{"formula": "BaNi2F6", "sg": "P-31m", "xc": "r²SCAN", "remark": "the magnetic order is undecided", "net moment [μB/formula unit]": 4.00}
{"formula": "MgGa4N4", "sg": "R3m", "xc": "HSE06", "net moment [μB/formula unit]": 0.00}
{"formula": "BiBr6CsPb", "sg": "Pc", "xc": "r2SCAN+rVV10", "total magnetic moment per formula unit [μB]": 0.00}
{"formula": "Hf3O7Rb2", "sg": "P2/m", "xc": "r2SCAN+rVV10", "magnetic moment per formula unit [μB]": 0.00}